| formula | space group | functional | bulk elastic modulus [GPa] |
|---|---|---|---|
| Rb3LaY2Te6 | C2/m, No. 12 | r2SCAN+rVV10 | 30 |
| La2MnAlS6 | P21/c | r2SCAN meta-GGA | 71 |
| CrCoPt2 | P4/mmm, No. 123 | r2SCAN meta-GGA | 198 |
| W3FeB3 | Cmcm | r2SCAN meta-GGA | 337 |
| TiOF | P21/c | r2SCAN+rVV10 | 154 |
| Na2LaNiAl21O35 | P-1, No. 2 | r2SCAN meta-GGA | 174 |
| Y2Ir3AlSi4 | P-4m2, No. 115 | r2SCAN meta-GGA | 166 |
| half-Heusler MgNiBi | - | r2SCAN meta-GGA | 78 |
| YMgGa4 | P-6m2, No. 187 | r2SCAN meta-GGA | 68 |
| Zr2Ta2Rh | I4/mmm, No. 139 | r2SCAN meta-GGA | 162 |
| Sc5GeTe4 | I4/m, No. 87 | r2SCAN meta-GGA | 65 |
| TaCoCuAl | Pmm2, No. 25 | PET-OMat-S (machine-learned potential) | 158 |